When ruthenium tetraphosphide (RuP4) [C2221] is calculated with HSE06, the unit cell volume (Z = 4) is 305.5 Å³ and the volume per atom is 15.27 Å³.

When As2Ga3In3P2Sb2 [Cm] is calculated with r2SCAN, the volume of the conventional unit cell (24 atoms) is 636.5 Å³ and the volume per atom is 26.52 Å³.

When MoPt [P-3m1] is calculated with SevenNet-l3i5 (machine-learned potential), the volume of the unit cell (Z = 4) is 127.6 Å³.

We ran PET-MAD-S 1.6 (machine-learned potential) on germanium telluride (GeTe) [F-43m] and found that its conventional cell volume (8 atoms) is 303.1 Å³.

We ran r2SCAN on ScHf7Os8 [I4/mmm] and found that its conventional cell volume is 543.7 Å³, its number of atoms in the cell is 32 and its volume per atom is 16.99 Å³.

When ZrNbB4 [P6/mmm] is calculated with WC, the cell volume V (6 atoms) is 57.75 Å³.

We ran rigid-ion Morse (force field) on GeO4Si [Fmmm] and found that its unit cell volume is 940.0 Å³ and its number of atoms in the cell is 48.

We ran MACE-MPA-0 (machine-learned potential) on Al5CoIr [Cm] and found that its unit-cell volume (Z = 2) is 199.4 Å³.

We ran PBEsol on ZnYAlSeTe3 [P1] and found that its volume of the conventional unit cell is 209.6 Å³, its number of formula units Z is 1 and its volume per atom is 29.94 Å³.

When Hf3Ni2Sc [Pmc21] is calculated with r2SCAN, the volume of the conventional unit cell (Z = 2) is 218.8 Å³.

We ran PBEsol on Be2PSb3Si2 [C2] and found that its conventional cell volume is 351.2 Å³, its number of formula units Z is 2 and its volume per atom is 21.95 Å³.

When lutetium(III) telluride (Lu2Te3) [R-3m] is calculated with rev-vdW-DF2, the conventional cell volume (hexagonal axes, Z = 3) is 520.3 Å³.

When Sr5Ag [P4/mmm] is calculated with HISS, the cell volume V is 291.1 Å³, the number of formula units Z is 1 and the volume per atom is 48.52 Å³.

When CdMgSSe [Pmm2] is calculated with PW91+U, the unit-cell volume is 105.2 Å³ and the number of atoms in the cell is 4.

We ran PBE on GaInO3 [R-3] and found that its conventional cell volume (hexagonal axes, 30 atoms) is 348.8 Å³.

We ran rev-vdW-DF2 on GaLaNi2 [R-3m] and found that its unit cell volume (hexagonal axes, 12 atoms) is 216.4 Å³.